Within HSE06, Tl2CuVCl6 (P-3m1) is found to have a highest V on-site moment magnitude within atom-centered spheres of 1.77 Bohr magnetons. Within HSE06, NaAuO (I4/mmm) is found to have a calculated band gap of 2.08 eV. tetragonal AsCu2LiS4 (No. 82) was studied in HSE06, where its magnetic moment per atom equals 0.00 μB per atom. Within r²SCAN+rVV10, triclinic C14H20CoN10O8 (No. 2) is found to have a B/G ratio of 3.65, a v_l of 4.55 km s⁻¹, a v_t of 2.04 km s⁻¹, an average sound velocity of 2.30 km s⁻¹, a characteristic Debye temperature Θ of 332 K and a minimum lattice contribution to the thermal conductivity of 1.1 W/m-K. Within r²SCAN+rVV10, Au3Bi4 (C2/m) is found to have an interband imaginary permittivity ε″ at 3 eV of 7.3 and an interband imaginary permittivity ε″ at 5 eV of 3.6. Within r²SCAN+rVV10, the (112) surface of Cu3SiTe4 (I-42m) is found to have a surface energy γ of 0.62 J m-2. Within r²SCAN+rVV10 with HSE06 band edges, Si_i in hexagonal boron nitride (Δμ at the growth limit of lowest defect ΔH_f) is found to have a formation energy at the VBM for charge state +1 of 3.90 eV, a formation energy at the VBM for charge state 0 of 6.45 eV, a formation energy at the VBM for charge state -1 of 10.31 eV and a formation energy at the VBM for charge state -2 of 15.12 eV. Within PBEsol, rhombohedral In4SSb4Zn (No. 160) is found to have a V/N of 31.8 Å³/atom. Within r2SCAN, hexagonal Ge2Ru3SiY3 (No. 189) is found to have a 11 component of the elastic stiffness tensor in Voigt notation of 225 GPa, a 12 component of the elastic stiffness tensor in Voigt notation of 97.5 GPa, a 13 component of the elastic stiffness tensor in Voigt notation of 91.8 GPa, a 33 component of the elastic stiffness tensor in Voigt notation of 204 GPa and a 44 component of the elastic stiffness tensor in Voigt notation of 101 GPa. Within HSE06 + spin-orbit coupling, the Al0.375In0.625P/Ga0.3125In0.6875P interface on Ga0.3125In0.6875P(001) is found to have a conduction band step from Al0.375In0.625P to Ga0.3125In0.6875P of -0.405 eV, a valence band step from Ga0.3125In0.6875P to Al0.375In0.625P of -0.175 eV, a calculated band gap E_g of Al0.375In0.625P of 2.213 eV and a calculated band gap E_g of Ga0.3125In0.6875P of 1.632 eV. The (111) surface of IrPt3 (Pm-3m) (13.5 Å film) was studied in PET-OMat-S (machine-learned potential), where its surface energy γ equals 1.55 J m-2. Cu_Ba in rhombohedral barium titanate was studied in r²SCAN with HSE06 band edges, where its E_ZPL (electron capture, initial charge +1) equals 2.41 eV, its reorganization energy for electron capture by the q = +1 defect equals 0.97 eV, its average phonon energy ⟨ħω⟩ for electron trapping at a defect of charge +1 equals 69 meV, its lower bound on the HR factor for electron capture at charge +1 equals 14.1, its classical barrier for nonradiative electron capture in the +1 charge state equals 0.53 eV and its peak photon energy emitted if electron capture by the +1 charge state is radiative equals 1.44 eV.